Simulation summary

| crystal | symmetry | system | functional | remark | share of the density of states projected onto magnetic ions at the poorer gap edge in dynamical mean-field theory (0 if there is no gap or a wide band sets it) [%] | electronic heat capacity coefficient by DMFT [mJ/(mol K²)] |
|---|---|---|---|---|---|---|
| Sr3Ni4In4 | No. 217 | - | r²SCAN+DMFT at 600 K with a fixed double counting | - | 0.00 | 15.5 |
| Ti5SnSb2 | No. 140 | - | r²SCAN+DMFT at 600 K with a fixed double counting | - | 0.00 | 23.68 |
| Fe6Ge2Si | No. 189 | - | r²SCAN+DMFT at 600 K with a fixed double counting | - | 0.00 | 201.6 |
| Zr4WC4 | No. 87 | - | PBEsol+DMFT at 600 K with a fixed double counting | - | 0.00 | 8.91 |
| Ca2NiGe2 | No. 12 | - | PBEsol+DMFT at 600 K with a fixed double counting | - | 0.00 | 6.25 |
| Ti5Co8Rh2In5 | No. 166 | - | r²SCAN+DMFT at 600 K with a fixed double counting | - | 0.00 | 82 |
| LaNiGa | No. 14 | - | r²SCAN+DMFT at 600 K with a fixed double counting | - | 0.00 | 3.78 |
| V3Mn2Fe | Cmmm | - | PBEsol+DMFT at 600 K with a fixed double counting | - | 0.00 | 30 |
| Ti2B3 | No. 63 | - | r²SCAN+DMFT at 600 K with a fixed double counting | - | 0.00 | 3.45 |
| Ti5VC6 | C2/m | - | r²SCAN+DMFT at 600 K with a fixed double counting | - | 0.00 | 6.8 |
| ErVGe | P4/nmm | double counting: fixed, bands: pbesol, kelvin: 600 | PBEsol+DMFT at 600 K with a fixed double counting | 4f levels left out | 0.00 | 15.3 |
| D022 TaAl3 | No. 139 | - | PBEsol+DMFT at 600 K with a fixed double counting | - | 0.00 | 1.868 |
| Sc2MgFe | No. 139 | double counting: fixed, bands: r2scan, kelvin: 600 | r²SCAN+DMFT at 600 K with a fixed double counting | - | 0.00 | 11.2 |
| Co2Si | Pnma | - | r²SCAN+DMFT at 600 K with a fixed double counting | - | 0.00 | 10.5 |
| Ni2Cu3 | No. 166 | double counting: fixed, bands: pbesol, kelvin: 600 | PBEsol+DMFT at 600 K with a fixed double counting | - | 0.00 | 23.5 |
| Zr3Fe3Ga2Si | No. 189 | double counting: fixed, bands: pbesol, kelvin: 600 | PBEsol+DMFT at 600 K with a fixed double counting | - | 0.00 | 36 |
| Ti3Co2Ga3 | No. 189 | - | PBEsol+DMFT at 600 K with a fixed double counting | - | 0.00 | 11.52 |
| SrNi2As4 | Fddd | - | PBEsol+DMFT at 600 K with a fixed double counting | - | 0.00 | 7.84 |
| La4Mg3Ni2 | No. 10 | - | r²SCAN+DMFT at 600 K with a fixed double counting | - | 0.00 | 18.09 |
| Ni2CoS6 | No. 147 | double counting: fixed, bands: r2scan, kelvin: 600 | r²SCAN+DMFT at 600 K with a fixed double counting | - | 0.00 | 31.5 |
| Zr4Mn | I4/m | double counting: fixed, bands: r2scan, kelvin: 600 | r²SCAN+DMFT at 600 K with a fixed double counting | - | 0.00 | 18.0 |
| Ti5NiSb3 | No. 193 | - | r²SCAN+DMFT at 600 K with a fixed double counting | - | 0.00 | 18.99 |
| Sr3Ni3Ga4 | No. 12 | double counting: fixed, bands: r2scan, kelvin: 600 | r²SCAN+DMFT at 600 K with a fixed double counting | - | 0.00 | 16.4 |
| Ti3Nb2C4 | C2/m | - | r²SCAN+DMFT at 600 K with a fixed double counting | - | 0.00 | 6.75 |
| TiVP | No. 62 | - | r²SCAN+DMFT at 600 K with a fixed double counting | - | 0.00 | 3.27 |
| MnAl3 | No. 136 | double counting: fixed, bands: r2scan, kelvin: 600 | r²SCAN+DMFT at 600 K with a fixed double counting | - | 0.00 | 15.64 |
| NiGa | No. 191 | double counting: fixed, bands: r2scan, kelvin: 600 | r²SCAN+DMFT at 600 K with a fixed double counting | - | 0.00 | 2.2 |
| Mg4CoNi | No. 216 | double counting: fixed, bands: r2scan, kelvin: 600 | r²SCAN+DMFT at 600 K with a fixed double counting | - | 0.00 | 15.6 |
| BaNi2Cu3 | No. 191 | double counting: fixed, bands: pbesol, kelvin: 600 | PBEsol+DMFT at 600 K with a fixed double counting | - | 0.00 | 7.08 |
| Ti2Al4C5 | No. 166 | - | r²SCAN+DMFT at 600 K with a fixed double counting | - | 0.00 | 4 |
| Gd3Ni6Ga2 | No. 229 | - | r²SCAN+DMFT at 600 K with a fixed double counting | - | 0.00 | 28 |
| Ti4Zn3Al | No. 47 | - | PBEsol+DMFT at 600 K with a fixed double counting | - | 0.00 | 28.0 |